Calculated properties

compound, symmetry, case, theory, remark, result
Pm-3m LaCd(110) on Ia-3 Sc2O3(110), -, -, r2SCAN+rVV10, -, minimum interfacial distance 2.32 Å; interface dipole Δ 1.10 eV
SrPbF6, No. 166, at the lattice parameters of SrGeF6, PET-MAD-S 1.6+D3(BJ) (machine-learned potential), without LO-TO splitting, highest Γ-point phonon frequency 674 cm⁻¹